DFT (r2SCAN) run on KNaGeO3 [Pna21], at 300 K finished: cubic-to-harmonic force ratio in percent at classical thermal displacements = 18, percent of heat-carrying phonon scattering due to four-phonon processes = 16, percentage contribution of tunneling to thermal conductivity = 27
r2SCAN+rVV10 run on rhombohedral Al2 Mg1 Se4 [R-3m], temp. 300 K finished: cubic-to-harmonic force ratio in percent at classical thermal displacements = 18, percent of heat-carrying phonon scattering due to four-phonon processes = 9, percentage contribution of tunneling to thermal conductivity = 1
DFT (r2SCAN) run on hexagonal N2 Nb1 Y1 [P6_3/mmc], temp. 300 K finished: cubic-to-harmonic force ratio in percent at classical thermal displacements = 10, percent of heat-carrying phonon scattering due to four-phonon processes = 9, percentage contribution of tunneling to thermal conductivity = 0.00
DFT (r2SCAN) run on orthorhombic Ba1 Cl1 O3 V1 [Pnma], temp. 300 K finished: cubic-to-harmonic force ratio in percent at classical thermal displacements = 15, percent of heat-carrying phonon scattering due to four-phonon processes = 11, percentage contribution of tunneling to thermal conductivity = 10
DFT (r2SCAN) run on cubic Ge1 Hf1 Ni1 [F-43m], temp. 300 K finished: cubic-to-harmonic force ratio in percent at classical thermal displacements = 12, percent of heat-carrying phonon scattering due to four-phonon processes = 3, percentage contribution of tunneling to thermal conductivity = 0.00
DFT (r2SCAN) run on hexagonal F1 La1 O3 Si1 [P-62c], temp. 600 K finished: cubic-to-harmonic force ratio in percent at classical thermal displacements = 20, percent of heat-carrying phonon scattering due to four-phonon processes = 17, percentage contribution of tunneling to thermal conductivity = 44
r2SCAN+U run on orthorhombic thulium orthochromite, temp. 300 K finished: cubic-to-harmonic force ratio in percent at classical thermal displacements = 14, percent of heat-carrying phonon scattering due to four-phonon processes = 9, percentage contribution of tunneling to thermal conductivity = 4
DFT (r2SCAN) run on α-strontium aluminate, temp. 300 K finished: cubic-to-harmonic force ratio in percent at classical thermal displacements = 15, percent of heat-carrying phonon scattering due to four-phonon processes = 10, percentage contribution of tunneling to thermal conductivity = 21
r2SCAN+rVV10 run on Rb2MnS2 [Ibam], at 300 K finished: cubic-to-harmonic force ratio in percent at classical thermal displacements = 25, percent of heat-carrying phonon scattering due to four-phonon processes = 11, percentage contribution of tunneling to thermal conductivity = 9
r2SCAN+rVV10 run on Sr2CaAs2 [Ibam], at 300 K finished: cubic-to-harmonic force ratio in percent at classical thermal displacements = 18, percent of heat-carrying phonon scattering due to four-phonon processes = 14, percentage contribution of tunneling to thermal conductivity = 11
r2SCAN+U run on trirutile nickel tantalate, temp. 600 K finished: cubic-to-harmonic force ratio in percent at classical thermal displacements = 20, percent of heat-carrying phonon scattering due to four-phonon processes = 21, percentage contribution of tunneling to thermal conductivity = 26
DFT (r2SCAN) run on orthorhombic tantalum monoboride [Cmcm], temp. 600 K finished: cubic-to-harmonic force ratio in percent at classical thermal displacements = 13, percent of heat-carrying phonon scattering due to four-phonon processes = 24, percentage contribution of tunneling to thermal conductivity = 0.00